Simulation summary

At the r2SCAN+D3(BJ) level, a sheet of InSiTe3 (P-31m) (1 layer) shows a cleavage energy of 0.28 J/m2.